Computed values

| crystal | symmetry | method | remark | result |
|---|---|---|---|---|
| CsPm(SO4)2 | P-3, #147 | DFT-r2SCAN | - | energy separation between the two highest valence bands 0.00 eV |
| Ra2InO3Cl | P4/nmm | r2SCAN + spin-orbit coupling | - | r2SCAN Eg w/ SOC 2.26 eV |
| amorphous Ag0.17Se0.83 | - | r2SCAN+rVV10 | a learned potential made the glass; this method failed its lab check; its conductivities tend to be low | Allen-Feldman thermal conductivity at 600 K 0.170 W/m·K |
| TaZrB4 | P6/mmm, #191 | LAK | - | volume per atom 9.8 Å³ per atom |